DFT results

| formula | symmetry | theory | result |
|---|---|---|---|
| Ag6 Au5 Mg1 | C2/m, no. 12 | DFT (r2SCAN) | free-carrier plasma energy without interband screening 7.19 eV; minimum unscreened plasma energy over polarizations 6.86 eV; −ε′/ε″ (633 nm) 4.7; fraction of incident sunlight absorbed by an opaque specimen 16 %; visible light transmittance of a 10 nm film 56 %; width of the hyperbolic region 0.00 eV |
| Cu6 Pt1 Rh1 | P4/mmm, no. 123 | DFT (r2SCAN) | free-carrier plasma energy without interband screening 5.65 eV; −ε′/ε″ (633 nm) 0.52; fraction of incident sunlight absorbed by an opaque specimen 32 %; visible light transmittance of a 10 nm film 25 %; width of the hyperbolic region 0.00 eV; ⟨ε_2^inter⟩ (800–2500 nm) 33 |
| Co7 Cr1 | P-6m2, no. 187 | DFT (r2SCAN) | free-carrier plasma energy without interband screening 4.37 eV; minimum unscreened plasma energy over polarizations 3.65 eV; lowest volume plasmon energy E_p 12.09 eV; −ε′/ε″ (633 nm) 0.16; fraction of incident sunlight absorbed by an opaque specimen 31 %; visible light transmittance of a 10 nm film 11 % |
| Al1 Se2 Te3 Y6 | C2/m, no. 12 | r²SCAN+rVV10 | free-carrier plasma energy without interband screening 3.24 eV; minimum unscreened plasma energy over polarizations 2.29 eV; lowest volume plasmon energy E_p 15.64 eV; fraction of incident sunlight absorbed by an opaque specimen 55 %; visible light transmittance of a 10 nm film 52 %; width of the hyperbolic region 0.00 eV |
| In1 Ir2 Ni1 Zn2 Zr3 | Amm2, no. 38 | DFT (r2SCAN) | free-carrier plasma energy without interband screening 3.18 eV; minimum unscreened plasma energy over polarizations 2.54 eV; lowest volume plasmon energy E_p 14.75 eV; fraction of incident sunlight absorbed by an opaque specimen 42 %; visible light transmittance of a 10 nm film 19 %; width of the hyperbolic region 0.00 eV |
| Sc8Ru2Au | Imm2 | DFT (r2SCAN) | free-carrier plasma energy without interband screening 1.70 eV; minimum unscreened plasma energy over polarizations 1.11 eV; lowest volume plasmon energy E_p 12.55 eV; fraction of incident sunlight absorbed by an opaque specimen 48 %; visible light transmittance of a 10 nm film 24 %; width of the hyperbolic region 0.00 eV |
| Au2 Mg2 Sc1 | Pmmn, no. 59 | DFT (r2SCAN) | free-carrier plasma energy without interband screening 4.17 eV; minimum unscreened plasma energy over polarizations 3.27 eV; lowest volume plasmon energy E_p 10.26 eV; −ε′/ε″ (633 nm) 0.50; fraction of incident sunlight absorbed by an opaque specimen 34 %; visible light transmittance of a 10 nm film 32 % |
| La2 Ru3 | Fdd2, no. 43 | DFT (r2SCAN) | free-carrier plasma energy without interband screening 1.61 eV; minimum unscreened plasma energy over polarizations 1.13 eV; lowest volume plasmon energy E_p 9.82 eV; fraction of incident sunlight absorbed by an opaque specimen 40 %; visible light transmittance of a 10 nm film 15 %; width of the hyperbolic region 0.00 eV |
| Hf2 Ir2 Y1 | I4/mmm, no. 139 | DFT (r2SCAN) | free-carrier plasma energy without interband screening 3.34 eV; minimum unscreened plasma energy over polarizations 3.22 eV; lowest volume plasmon energy E_p 14.21 eV; fraction of incident sunlight absorbed by an opaque specimen 49 %; visible light transmittance of a 10 nm film 33 %; width of the hyperbolic region 0.00 eV |
| Ga5 Pt3 Sr2 | Ibam, no. 72 | DFT (r2SCAN) | free-carrier plasma energy without interband screening 3.26 eV; minimum unscreened plasma energy over polarizations 2.59 eV; lowest volume plasmon energy E_p 13.14 eV; −ε′/ε″ (633 nm) 0.44; fraction of incident sunlight absorbed by an opaque specimen 39 %; visible light transmittance of a 10 nm film 34 % |
| La1 Rh1 Zn2 | Cmcm, no. 63 | DFT (r2SCAN) | free-carrier plasma energy without interband screening 4.02 eV; minimum unscreened plasma energy over polarizations 2.88 eV; lowest volume plasmon energy E_p 11.99 eV; fraction of incident sunlight absorbed by an opaque specimen 42 %; visible light transmittance of a 10 nm film 25 %; width of the hyperbolic region 0.00 eV |
| Ca5 La1 Pd6 | Cmmm, no. 65 | DFT (r2SCAN) | free-carrier plasma energy without interband screening 3.78 eV; lowest volume plasmon energy E_p 9.79 eV; −ε′/ε″ (633 nm) 0.91; fraction of incident sunlight absorbed by an opaque specimen 36 %; visible light transmittance of a 10 nm film 43 %; width of the hyperbolic region 0.00 eV |
| Ge1 Pt5 | P-1, no. 2 | DFT (r2SCAN) | free-carrier plasma energy without interband screening 5.16 eV; minimum unscreened plasma energy over polarizations 4.69 eV; −ε′/ε″ (633 nm) 0.41; fraction of incident sunlight absorbed by an opaque specimen 33 %; visible light transmittance of a 10 nm film 21 %; width of the hyperbolic region 0.00 eV |
| Cu7 La1 Ni5 | Imm2, no. 44 | DFT (r2SCAN) | free-carrier plasma energy without interband screening 3.50 eV; minimum unscreened plasma energy over polarizations 3.20 eV; lowest volume plasmon energy E_p 9.45 eV; −ε′/ε″ (633 nm) 0.21; fraction of incident sunlight absorbed by an opaque specimen 38 %; visible light transmittance of a 10 nm film 24 % |
| Rh1 Sb1 V1 | F-43m, no. 216 | DFT (r2SCAN) | free-carrier plasma energy without interband screening 2.46 eV; lowest volume plasmon energy E_p 16.06 eV; fraction of incident sunlight absorbed by an opaque specimen 54 %; visible light transmittance of a 10 nm film 22 %; ⟨ε_2^inter⟩ (800–2500 nm) 19 |
| Pd2Zn2In | P4/mbm | DFT (r2SCAN) | free-carrier plasma energy without interband screening 6.15 eV; minimum unscreened plasma energy over polarizations 5.46 eV; lowest volume plasmon energy E_p 13.10 eV; −ε′/ε″ (633 nm) 0.74; fraction of incident sunlight absorbed by an opaque specimen 35 %; visible light transmittance of a 10 nm film 32 % |